Task: estimate the a calculation of effective masses (r2SCAN on HSE06's structure, without spin-orbit coupling) result for Cd4Li14O9 in C2/m.
Answer: hole effective mass in the lightest direction 0.26 m₀, VB1–VB2 splitting at the VBM 2.96 eV, closest approach in energy of the next band to the lowest conduction band in the vicinity of the CBM 1.35 eV, minimum VB1–VB2 splitting over states near the VBM 2.58 eV, magnitude of the exchange splitting of the conduction band edge 0.00 eV and absolute VBM offset between spin channels 0.00 eV